Simulation summary

rhombohedral Al$_{2}$Hf$_{5}$C$_{3}$ (space group R-3m, rhombohedral) was studied in LAK, where its unit-cell volume (hexagonal axes, Z = 3) equals 479.6 Å³.

Within r²SCAN, tetragonal HoZnCH (space group P4/nmm, tetragonal) is found to have a unit-cell volume (8 atoms) of 92.64 Å³.